B3 MgTe (temperature: 600, carriers: electrons, doping: 19) was studied in r²SCAN, where its ratio of the maximum n-type power factor along the best axis to the worst-axis power factor at the same carrier concentration (AMSET, 600 K) equals 1.0, its peak n-type ZT at 600 K with an assumed lattice thermal conductivity equals 0.51, its electron deformation potential equals 3.1 eV and its electronic dielectric constant supplied to AMSET equals 5.0.